First-principles data

## CsMgAgS$_2$ [Cmme]
optPBE-vdW results
cell volume V: 561.3 Å³
number of formula units Z: 4

## CsCl-type AgZn
LDA results
cell volume V: 29.02 Å³
number of atoms in the cell: 2
volume per atom: 14.51 Å³

## Au$_2$CdSiSe$_3$Te [Cm]
LDA results
cell volume V (16 atoms): 388.0 Å³

## Co$_2$Ni$_2$CuRu$_2$ [Pm]
r2SCAN results
remark: doubtful
cell volume V (Z = 2): 166.5 Å³

## CuW3 [Fm-3m]
PW91 results
cell volume V: 245.2 Å³
number of formula units Z: 4
volume per atom: 15.33 Å³

## TaCoNiAl [P4mm]
PET-OMat-S (machine-learned potential) results
cell volume V (Z = 1): 52.02 Å³

## Cs4TaNb3N8 [P-4]
r2SCAN results
cell volume V: 340.6 Å³
number of formula units Z: 1
volume per atom: 21.29 Å³

## LaFeOsSi$_2$ [I$\bar{4}$m2]
r2SCAN results
cell volume V (Z = 2): 173.9 Å³

## GeZrO$_4$ [Cmmm]
r2SCAN results
cell volume V: 133.8 Å³
number of atoms in the cell: 12
volume per atom: 11.15 Å³

## GeO2 [P21/c]
PBEsol results
cell volume V: 680.6 Å³
number of formula units Z: 16

## Ti$_3$V$_3$Sb$_2$ [Pmm2]
r2SCAN results
cell volume V: 132.2 Å³
number of atoms in the cell: 8
volume per atom: 16.52 Å³

## CrFeCo$_4$ [P$\bar{1}$]
r2SCAN results
remark: doubtful: the cells may be in different spin or electronic states, so their differences needn't come from the stated change
cell volume V (Z = 2): 134.5 Å³